First-principles data

Formula & Space group & System & Theory & Result \\
\hline
Zr2TiN & Immm & (103) surface & the study of adsorption in HSE06+D4 (starting from r2SCAN's structures) & energy of adsorption of hydrogen from D4-corrected HSE06 -1.21 eV \\
InSiS3 & P-31m & (0001) surface & the study of adsorption in HSE06+D4 (starting from r2SCAN's structures) & energy of adsorption of hydrogen from D4-corrected HSE06 1.33 eV \\
Ca2Pt8Si & Amm2 & (151) surface & the study of adsorption in HSE06+D4 (starting from r2SCAN's structures) & energy of adsorption of hydrogen from D4-corrected HSE06 -0.99 eV; energy of adsorption of CO from the D4-corrected HSE06 hybrid functional -2.95 eV; difference in adsorption energies (H minus CO) at the HSE06-D4 level 1.96 eV \\
cubic Ca3AuN (100) & Pm-3m & - & the study of adsorption in HSE06+D4 (starting from r2SCAN's structures) & energy of adsorption of hydrogen from D4-corrected HSE06 -0.76 eV; energy of adsorption of nitrogen from D4-corrected HSE06 -0.42 eV; hydrogen adsorption energy minus nitrogen adsorption energy using HSE06 with the D4 dispersion correction -0.34 eV \\
YZrN2 & R-3m & (10-14) surface & the study of adsorption in HSE06+D4 (starting from r2SCAN's structures) & energy of adsorption of hydrogen from D4-corrected HSE06 -0.16 eV \\
rhombohedral InZr4S8 (0001) & R-3m & - & the study of adsorption in HSE06+D4 (starting from r2SCAN's structures) & energy of adsorption of hydrogen from D4-corrected HSE06 0.92 eV \\